DFT-r2SCAN gives CaIn2Sn2 (space group Cmcm, no. 63) an electrons per atom (filled shells, Sn 5p) of 2.7 and a band centre from the Fermi level (filled shells, Sn 5p) of -2.60 eV.
r²SCAN+rVV10 predicts that AsGaSe5Sr2 (space group Cmc21, no. 36) has an electrons per atom (filled shells, Ga 4s) of 1.0, a band centre from the valence band top (filled shells, Ga 4s) of -7.23 eV, an electrons per atom (filled shells, Ga 4p) of 1.8, an electrons per atom (filled shells, As 4s) of 1.9, a band centre from the valence band top (filled shells, As 4s) of -9.98 eV and an electrons per atom (filled shells, As 4p) of 2.6.
DFT-r2SCAN gives Au3Ba2SbSn4 (space group P-4m2, no. 115) an electrons per atom (filled shells, Sn 5p) of 3.0, a band centre from the Fermi level (filled shells, Sn 5p) of -2.98 eV, an electrons per atom (filled shells, Sb 5s) of 1.7, a band centre from the Fermi level (filled shells, Sb 5s) of -9.72 eV, an electrons per atom (filled shells, Sb 5p) of 3.5 and a band centre from the Fermi level (filled shells, Sb 5p) of -3.72 eV.
DFT-r2SCAN predicts that Dy2PbPd2 (space group P4/mbm, no. 127) has an electrons per atom (filled shells, Dy 5d) of 2.0, a band centre from the Fermi level (filled shells, Dy 5d) of -2.57 eV, an electrons per atom (filled shells, Pd 4d) of 9.3, a band centre from the Fermi level (filled shells, Pd 4d) of -3.45 eV, an electrons per atom (filled shells, Pb 6s) of 1.5 and a band centre from the Fermi level (filled shells, Pb 6s) of -8.93 eV.